Simulation summary

compound & space group & functional & remark & total spin moment per formula unit [μB] \\
\hline
Y₃Si & Pnma & DFT-r2SCAN & the magnetic order is undecided & 1.10 \\
MnW₂S₄Se₂ & P3m1 & rVV10 & not the ground state & 1.02 \\
In₃Au₃Pd₂ & P4/mmm & r2SCAN+rVV10 & - & 0.00 \\
GaCr₂VO₆ & R3 & DFT-HSE06 & not the ground state & 8.0 \\